{"formula": "monoclinic IrCoSi2", "sg": "P21, monoclinic", "xc": "PBE", "unit cell volume [Å³]": 98.55, "number of formula units Z": 2}
{"formula": "tetragonal Li2CaZnSb2", "sg": "P-4m2, tetragonal", "xc": "PET-OMat-S (machine-learned potential)", "cell volume V (6 atoms) [Å³]": 157.0, "volume per atom [Å³]": 26.17}
{"formula": "orthorhombic cesium lead bromide", "xc": "PET-OMat-S (machine-learned potential)", "unit cell volume [Å³]": 810.3, "number of formula units Z": 4}
{"formula": "SrCuMnS3", "sg": "P21/m", "xc": "r2SCAN", "unit cell volume (12 atoms) [Å³]": 230.6}
{"formula": "monoclinic Ni6AuZn5", "sg": "P2/m, monoclinic", "xc": "r2SCAN+rVV10", "volume of the unit cell [Å³]": 142.4, "number of atoms in the cell": 12}
{"formula": "L12 Pt3Ag", "sg": "Pm-3m, cubic", "xc": "r2SCAN+SOC", "unit-cell volume [Å³]": 62.43, "number of atoms in the cell": 4}
{"formula": "rhombohedral InAlO3", "sg": "R3c, rhombohedral", "xc": "PBEsol", "cell volume (hexagonal axes, Z = 6) [Å³]": 305.6, "volume per atom [Å³]": 10.19}
{"formula": "hexagonal Th2AuSi3", "sg": "P-6m2, hexagonal", "xc": "r2SCAN", "cell volume [Å³]": 127.8, "number of atoms in the cell": 6, "volume per atom [Å³]": 21.30}
{"formula": "trigonal InAl3Sb2P2", "sg": "P3m1, trigonal", "xc": "PET-MAD-S 1.6 (machine-learned potential)", "unit-cell volume (8 atoms) [Å³]": 209.3}
{"formula": "rhombohedral Ag2Th2N2TeSe", "sg": "R3m, rhombohedral", "xc": "r2SCAN", "cell volume V (hexagonal axes) [Å³]": 515.3, "number of formula units Z": 3}
{"formula": "C2H6CdCl2N10", "sg": "P21/c", "xc": "r2SCAN+rVV10", "volume of the conventional unit cell [Å³]": 475.0, "number of atoms in the cell": 42}
{"formula": "cubic Mg3ZnSe4", "sg": "P-43m, cubic", "xc": "r2SCAN+rVV10", "conventional cell volume [Å³]": 201.0, "number of formula units Z": 1, "volume per atom [Å³]": 25.12}
{"formula": "rhombohedral CoPdGe2Si2", "sg": "R-3m, rhombohedral", "xc": "PET-OMat-S (machine-learned potential)", "unit cell volume (hexagonal axes) [Å³]": 281.0, "number of atoms in the cell": 18}
{"formula": "tetragonal TiGaAs", "sg": "P4/nmm, tetragonal", "xc": "PET-OMat-S (machine-learned potential)", "volume of the conventional unit cell (6 atoms) [Å³]": 102.9}
{"formula": "cubic LaYGaSi", "sg": "F-43m, cubic", "xc": "LDA", "unit cell volume [Å³]": 364.7, "number of formula units Z": 4}
{"formula": "cubic K4ICl3", "sg": "Pm-3m, cubic", "xc": "AM05", "conventional cell volume [Å³]": 290.3, "number of atoms in the cell": 8}
{"formula": "orthorhombic ScMn2Fe4InSn5", "sg": "Amm2, orthorhombic", "xc": "r2SCAN", "volume of the conventional unit cell [Å³]": 456.6, "number of atoms in the cell": 26}
{"formula": "CoMnS2", "sg": "P-3m1", "xc": "r2SCAN+rVV10", "unit cell volume (Z = 1) [Å³]": 58.72, "volume per atom [Å³]": 14.68}
{"formula": "cubic Pd3Al", "sg": "Pm-3m, cubic", "xc": "MEAM (force field)", "volume of the conventional unit cell (Z = 1) [Å³]": 55.85}
{"formula": "rhombohedral HgMnSeTe", "sg": "R-3m, rhombohedral", "xc": "LDA", "cell volume (hexagonal axes, 24 atoms) [Å³]": 520.6}
{"formula": "hexagonal HfAuAl", "sg": "P63/mmc, hexagonal", "xc": "r2SCAN", "cell volume V [Å³]": 107.0, "number of atoms in the cell": 6}
{"formula": "ZnZrO3", "sg": "I4/mcm", "xc": "BLYP", "unit-cell volume [Å³]": 263.8, "number of formula units Z": 4, "volume per atom [Å³]": 13.19}
{"formula": "AuCu3-type YPd3", "xc": "PET-MAD (a learned potential that was trained on r2SCAN), at its own relaxed structure and not DFT's", "unit cell volume [Å³]": 68.68, "number of formula units Z": 1}
{"formula": "trigonal GeSi3O8", "sg": "P3m1, trigonal", "xc": "PBEsol", "unit cell volume [Å³]": 215.9, "number of formula units Z": 1, "volume per atom [Å³]": 18.00}
{"formula": "PdAg2Te", "sg": "Cmcm", "xc": "r2SCAN", "unit cell volume [Å³]": 330.7, "number of formula units Z": 4}
{"formula": "Sc2Co3Al9", "sg": "C2/c", "xc": "r2SCAN", "unit cell volume (Z = 4) [Å³]": 820.4, "volume per atom [Å³]": 14.65}
{"formula": "orthorhombic Au5ZnIn", "sg": "Cmcm, orthorhombic", "xc": "r2SCAN", "unit cell volume [Å³]": 507.9, "number of formula units Z": 4}
{"formula": "tetragonal IrAuZn2", "sg": "I4/mmm, tetragonal", "xc": "r2SCAN", "unit cell volume (8 atoms) [Å³]": 115.4}
{"formula": "orthorhombic CrTi3O8", "sg": "Cmmm, orthorhombic", "xc": "HSE06", "cell volume (Z = 2) [Å³]": 241.0}
{"formula": "tetragonal Rb2PI5", "sg": "I4mm, tetragonal", "xc": "r2SCAN", "unit cell volume [Å³]": 728.9, "number of atoms in the cell": 16}
{"formula": "tetragonal Pt4Cu2InGa", "sg": "P4/mmm, tetragonal", "xc": "PET-MAD-S 1.6 (machine-learned potential)", "cell volume [Å³]": 235.5, "number of atoms in the cell": 16}
{"formula": "orthorhombic TbNiGe2", "sg": "Cmcm, orthorhombic", "xc": "r2SCAN", "unit-cell volume [Å³]": 281.6, "number of formula units Z": 4}